DFT results

hexagonal Ru(0001) on cubic CaS(100); r2SCAN+rVV10; minimum distance across the interface d_min 2.54 Å; interface dipole 2.63 eV
cubic YB6(111) on cubic BaZrO3(100); r2SCAN+rVV10; minimum distance across the interface d_min 2.18 Å; interface dipole 1.29 eV
α2-Ti3Al(0001) on α-BaCu2S2(100); r2SCAN+rVV10; minimum distance across the interface d_min 2.40 Å; interface dipole -0.46 eV
tetragonal Ti5Se4(100) on sulvanite-type Cu3TaTe4(110); r2SCAN+rVV10; minimum distance across the interface d_min 2.52 Å; interface dipole -1.03 eV
hexagonal VB2(10-11) on rhombohedral Bi2Te2Se(0001); r2SCAN+rVV10; minimum distance across the interface d_min 2.58 Å
hexagonal Ti2AlC(0001) on tetragonal ZnGa2S4(100); r2SCAN+rVV10; minimum distance across the interface d_min 2.29 Å; interface dipole -1.21 eV
cubic CsBr(110) on SiO2(100) (I-42d); r2SCAN+rVV10; minimum distance across the interface d_min 2.23 Å
tetragonal NbP(001) on orthorhombic Ti9Se2(010); r2SCAN+rVV10; minimum distance across the interface d_min 2.53 Å